Calculated properties

Sr3Nb3Mo4S14F3 (space group P-6, hexagonal), compare: elements | LDA | computed LDA band gap 1.22 eV